DFT results

LuMn2Ge2 (space group I4/mmm), (100) surface, 3.8 Å film
functional: DFT-PBEsol
magnetic moment: 1.12 μB per atom

Na3Fe2Br8 (space group C2/m, monoclinic)
functional: r2SCAN+U+rVV10
nearest-neighbour bond length d(Fe–Br): 2.40 Å
nearest-neighbour bond length d(Na–Br): 2.90 Å

R-3m Bi2GeTe4(0001) on R-3m Bi2Te3(0001)
functional: r2SCAN+rVV10
interface separation energy: 0.315 J/m2
shortest distance across the interface: 3.93 Å
dipole potential step across the interface: 0.0580 eV

YIn(PO4)2 (space group I-4m2, tetragonal)
functional: DFT-r2SCAN
remark: signs depend on the cell's orientation
r51 (electronic contribution): -0.02 pm/V
r13 (electronic contribution): -0.02 pm/V

TaIr3Ga2 (space group P4/mmm, tetragonal)
functional: DFT-r2SCAN
asymmetry parameter of the electric field gradient at Ta: 0.00
zz component of the Ga electric-field-gradient tensor in its principal axis system: -1.12 ×10²¹ V/m²
asymmetry parameter of the electric field gradient at Ga: 0.00

BaGa4Al3 (space group P4/mmm, tetragonal)
functional: DFT-r2SCAN
reflectivity (450 nm): 66 %
reflectivity (550 nm): 66 %
reflectivity (633 nm): 65 %
reflectivity (650 nm): 64 %

B2 MnNi, at a temperature of 600 K
functional: DFT-r2SCAN
remark: metallic, and in good metals electrons carry most of the heat; by PBEsol, their part is 230 W/(m K) at 300 K; the lattice part leaves out scattering by electrons, so may be too high
lattice thermal conductivity: 18 W/m·K
lattice thermal conductivity without isotope scattering: 19 W/m·K
phonon thermal conductivity for a grain size of 100 nm: 15 W/m·K
lattice thermal diffusivity: 5.4 mm²/s
heat capacity at constant volume (Cv): 3.25 MJ/(m³ K)
heat-capacity-weighted anharmonic phonon linewidth as a percentage of frequency: 0.83

In0.8125Ga0.1875As/In0.25Al0.75As0.75Sb0.25 heterojunction, coherently strained to (001)-oriented InP
functional: HSE06 with spin–orbit coupling
band offset CBM(In0.25Al0.75As0.75Sb0.25) − CBM(In0.8125Ga0.1875As): 1.01 eV
band offset VBM(In0.8125Ga0.1875As) − VBM(In0.25Al0.75As0.75Sb0.25): 0.157 eV
calculated Eg(In0.8125Ga0.1875As): 0.421 eV
calculated Eg(In0.25Al0.75As0.75Sb0.25): 1.59 eV

Ba2MgAl7 (space group P-4m2, tetragonal)
functional: r2SCAN+rVV10
calculated band gap: 0.00 eV

Ce(HPO3)2 (space group P-3m1, trigonal)
functional: r2SCAN+rVV10
heat of formation: -2.27 eV per atom

Nb2Zn (space group I4/mcm, tetragonal)
functional: PET-OMat-S (machine-learned potential)
GH: 65.96 GPa
VRH Young's modulus: 172.9 GPa
elastic tensor component C11: 220.6 GPa
elastic tensor component C12: 107.6 GPa
elastic tensor component C13: 129.1 GPa
elastic tensor component C33: 197.7 GPa

SrLa2PtO6 (space group P2_1/c, monoclinic)
functional: r2SCAN shifted to the HSE06 gap
photon energy at which the direct absorption coefficient reaches 1 μm⁻¹: 4.04 eV
calculated energy difference ΔE (absorption onset minus band gap): 0.13 eV
photon energy at which the direct absorption coefficient reaches 10 μm⁻¹: 5.46 eV
direct-transition absorption coefficient α(589 nm): 0.00 per μm
ideal solar cell efficiency for a 0.5 μm thick absorber with direct absorption only: 0.0 %

RbLiHfS3 (space group Cmcm, orthorhombic)
functional: DFT-r2SCAN
vibrational free energy at 50 K: 40 meV per atom
vibrational free energy at 100 K: 36 meV per atom
vibrational free energy at 200 K: 19 meV per atom
vibrational free energy at 298 K: -9 meV per atom
vibrational free energy at 600 K: -133 meV per atom
vibrational free energy at 1000 K: -356 meV per atom

Ba2Ni5Zn12 (space group R-3m)
functional: DFT-r2SCAN
average Bader volume per Ba atom: 24.6 Å3
average Bader volume per Ni atom: 13.6 Å3
average Bader volume per Zn atom: 15.6 Å3

Ta2Pt3S8 (space group Pbam)
functional: DFT-r2SCAN
electron effective mass m*: 0.61 mₑ

Sc2Co2Cu (space group P4/mbm, tetragonal)
functional: DFT-r2SCAN
μ_0M_s: 0.23 T
P(EF): -30 %